Simulation summary

When Li₃As (P6₃/mmc) is calculated with GGA-PBE, the volume of the unit cell is 128.8 Å³, the number of atoms in the cell is 8 and the volume per atom is 16.10 Å³. When HgAg₂Cl₄ (P2₁/m) is calculated with r²SCAN, the volume of the unit cell is 349.3 Å³ and the number of atoms in the cell is 14. When Li₆C₃Cl₂ (C2/m) is calculated with GGA-PBEsol, the volume of the unit cell (Z = 2) is 323.6 Å³. We ran HISS+SOC on BaCdPt2In (F222) and found that its volume of the unit cell is 478.4 Å³ and its number of formula units Z is 4.